At the N12 level, orthorhombic Rb3CsC4N4 (space group #42) shows a cell volume (48 atoms) of 1332 Å³.